{"formula": "Ca2Al3Sn", "sg": "R-3m", "xc": "DFT-r2SCAN", "mass density [g/cc]": 3.43, "energy above the convex hull of competing phases [meV atom⁻¹]": 32, "cohesive energy [eV/atom]": 3.43, "density of states at the Fermi level [per eV per atom]": 0.39}
{"formula": "non-crystalline Nb22.5Ta4.3Ti2O71.1", "xc": "r2SCAN+rVV10", "remark": "a learned potential made the glass", "ρ [g/cc]": 4.71}
{"formula": "non-crystalline Si–Mg–O–N (29.3 at.% Si, 13.2 at.% Mg, 28.7 at.% O and 28.7 at.% N)", "xc": "r2SCAN+rVV10", "remark": "a learned potential made the glass", "ρ [g/cc]": 2.840, "elastic modulus [GPa]": 154.168, "cation coordination number (mean)": 4.247, "mean bond length [Å]": 1.834, "formation energy [eV/atom]": -1.995}
{"formula": "Zr3NiAl2N", "sg": "Fd-3m", "xc": "DFT-r2SCAN", "mass density [g/cc]": 6.12, "energy above the convex hull of competing phases [meV atom⁻¹]": -50, "cohesive energy [eV/atom]": 5.87, "density of states at the Fermi level [per eV per atom]": 0.27}
{"formula": "ZnAlAsSe", "sg": "Pmm2", "xc": "DFT-r2SCAN", "mass density [g/cc]": 4.48, "energy above the convex hull of competing phases [meV atom⁻¹]": 39, "cohesive energy [eV/atom]": 3.31}
{"formula": "Ti7Sn16SeO48", "sg": "Cmmm", "xc": "DFT-HSE06", "mass density [g/cc]": 6.18}
{"formula": "non-crystalline GeAsTeSe (atomic ratio Ge:As:Te:Se = 17:39:39.2:4.8)", "xc": "a learned potential", "ρ [g/cc]": 5.028, "total atomic number density [atoms/nm³]": 31.752, "average CN": 2.784}
{"formula": "ordered Ta0.5Nb1.5Mn", "sg": "Fmm2", "xc": "DFT-r2SCAN", "mass density [g/cc]": 9.668, "⟨dNN⟩ [Å]": 2.615, "lattice parameter a [Å]": 5.098, "unit-cell parameter b [Å]": 8.737, "cell parameter along the c axis [Å]": 8.784, "Nb–neighbour distance averaged over the 15 closest atoms [Å]": 3.033}
{"formula": "Fe2PdSn", "sg": "Cmcm", "xc": "DFT-r2SCAN", "mass density [g/cc]": 9.28, "energy above the convex hull of competing phases [meV atom⁻¹]": 183, "cohesive energy [eV/atom]": 4.24, "density of states at the Fermi level [per eV per atom]": 0.51}
{"formula": "Mg2As2O7", "sg": "C2", "expt.": "Mg2As2O7 (thortveitite type, C2/m): density 3.982 g/cm³ (directly measured density)", "xc": "DFT-r2SCAN", "mass density [g/cc]": 3.97, "energy above the convex hull of competing phases [meV atom⁻¹]": -5, "cohesive energy [eV/atom]": 4.69}
{"formula": "Nb3In", "sg": "P4/mmm", "xc": "DFT-r2SCAN", "mass density [g/cc]": 8.665, "⟨dNN⟩ [Å]": 2.873, "lattice parameter a [Å]": 3.436, "cell parameter along the c axis [Å]": 6.390, "average distance from the Nb site to its first coordination shell [Å]": 2.976}
{"formula": "non-crystalline AsSe (atomic ratio As:Se = 7:93)", "xc": "r2SCAN+rVV10", "remark": "a learned potential made the glass", "ρ [g/cc]": 4.190, "elastic modulus [GPa]": 11.632, "mean coordination number (MCN)": 2.076, "mean bond length [Å]": 2.369, "formation energy [eV/atom]": 0.070}
{"formula": "non-crystalline Zn33.1Ga13.5O53.4", "xc": "r2SCAN+rVV10", "remark": "a learned potential made the glass", "ρ [g/cc]": 5.377, "elastic modulus [GPa]": 89.814, "cation coordination number (mean)": 4.184, "mean bond length [Å]": 1.952, "formation energy [eV/atom]": -1.694}
{"formula": "Nb2VCo3", "sg": "P6_3/mmc", "xc": "DFT-r2SCAN", "mass density [g/cc]": 8.64}
{"formula": "an amorphous solid of 12.2% Y2O3, 22.0% Al2O3, 65.8% SiO2 by moles", "xc": "r2SCAN+rVV10", "remark": "a learned potential made the glass", "ρ [g/cc]": 3.08}
{"formula": "PuOs3B2", "sg": "P6/mmm", "xc": "DFT-r2SCAN", "mass density [g/cc]": 17.4}
{"formula": "Pd13S2", "sg": "P-1", "xc": "r2SCAN+rVV10", "mass density [g/cc]": 10.58, "energy above the convex hull of competing phases [meV atom⁻¹]": 50, "cohesive energy [eV/atom]": 4.37, "density of states at the Fermi level [per eV per atom]": 0.57}
{"formula": "In2TiO5", "sg": "Cmcm", "expt.": "In2TiO5 (Pnma): density 6.25 g/cm³ (measured density)", "xc": "DFT-r2SCAN", "mass density [g/cc]": 5.561, "⟨dNN⟩ [Å]": 1.980, "lattice parameter a [Å]": 3.903, "unit-cell parameter b [Å]": 10.61, "cell parameter along the c axis [Å]": 10.31, "mean bond length between the In site and its 6 nearest neighbours [Å]": 2.180}
{"formula": "SrB2O4", "sg": "Pbcn", "xc": "r2SCAN+rVV10", "mass density [g/cc]": 3.41, "energy above the convex hull of competing phases [meV atom⁻¹]": 26, "cohesive energy [eV/atom]": 6.66}
{"formula": "TcMn2C", "sg": "Cmcm", "xc": "DFT-r2SCAN", "mass density [g/cc]": 8.40, "cohesive energy [eV/atom]": 5.07, "density of states at the Fermi level [per eV per atom]": 0.532}
{"formula": "Zr12Al12C4S", "sg": "F-43m", "case": "no spin", "xc": "DFT-r2SCAN", "mass density [g/cc]": 5.13, "cohesive energy [eV/atom]": 5.65, "density of states at the Fermi level [per eV per atom]": 0.705}
{"formula": "Nb4Mn6ZnGa", "sg": "P-3m1", "xc": "DFT-r2SCAN", "mass density [g/cc]": 7.82, "energy above the convex hull of competing phases [meV atom⁻¹]": 21, "cohesive energy [eV/atom]": 4.25, "density of states at the Fermi level [per eV per atom]": 0.63}
{"formula": "ScGaAl8N10", "sg": "Cm", "xc": "DFT-HSE06", "mass density [g/cc]": 3.599, "⟨dNN⟩ [Å]": 1.898, "lattice parameter a [Å]": 5.416, "unit-cell parameter b [Å]": 15.72, "cell parameter along the c axis [Å]": 5.414, "β (conventional cell) [degrees]": 109.6}
{"formula": "BaScO3", "sg": "Pm-3m", "xc": "r2SCAN+rVV10", "mass density [g/cc]": 5.30, "energy above the convex hull of competing phases [meV atom⁻¹]": 98, "cohesive energy [eV/atom]": 6.12, "density of states at the Fermi level [per eV per atom]": 0.68}
{"formula": "non-crystalline Al28B7Ca6.2O58.8", "xc": "r2SCAN+rVV10", "remark": "a learned potential made the glass", "ρ [g/cc]": 2.867, "elastic modulus [GPa]": 105.362, "cation coordination number (mean)": 4.466, "mean bond length [Å]": 1.871, "formation energy [eV/atom]": -3.137}
{"formula": "NaDy(SO4)2·H2O", "sg": "P3_121", "expt.": "NaDy(SO4)2(H2O) (phase not stated): density 3.78 g/cm³ (298 K, pycnometry)", "xc": "DFT-r2SCAN", "mass density [g/cc]": 3.86}
{"formula": "amorphous Si84B16 oxynitride with 74% N", "xc": "r2SCAN+rVV10", "remark": "a learned potential made the glass", "ρ [g/cc]": 2.794, "elastic modulus [GPa]": 189.823, "cation coordination number (mean)": 3.835, "mean bond length [Å]": 1.684, "formation energy [eV/atom]": -1.425}
{"formula": "Mo2Ni", "sg": "I4/mmm", "xc": "DFT-r2SCAN", "mass density [g/cc]": 10.01, "energy above the convex hull of competing phases [meV atom⁻¹]": 105, "cohesive energy [eV/atom]": 5.22, "density of states at the Fermi level [per eV per atom]": 0.79}
{"formula": "DyMg2Rh3", "sg": "P-3m1", "xc": "DFT-PBEsol", "mass density [g/cc]": 8.94, "density of states at the Fermi level [per eV per atom]": 0.47}
{"formula": "non-crystalline Zr17.8Bi13.1Ti4.6O64.5", "xc": "r2SCAN+rVV10", "remark": "a learned potential made the glass", "ρ [g/cc]": 6.53}
{"formula": "AlRu2O6", "sg": "P321", "xc": "DFT-r2SCAN", "mass density [g/cc]": 6.11, "energy above the convex hull of competing phases [meV atom⁻¹]": 23, "cohesive energy [eV/atom]": 5.39, "density of states at the Fermi level [per eV per atom]": 0.17}
{"formula": "Sc6Pd7Al16", "sg": "Fm-3m", "xc": "DFT-r2SCAN", "mass density [g/cc]": 4.96, "energy above the convex hull of competing phases [meV atom⁻¹]": 81, "cohesive energy [eV/atom]": 4.50, "density of states at the Fermi level [per eV per atom]": 0.55}